First-principles data

Formula	Symmetry	System	Functional	HSE06-BTE ratio of four-phonon to total scattering for heat-conducting modes at room temperature [%]	Phonon mean free path at 50% cumulative lattice thermal conductivity at room temperature (BTE, HSE06) [nm]
Sn2Te3	Pnma	temperature: 300	HSE06+D3	16.3	10.5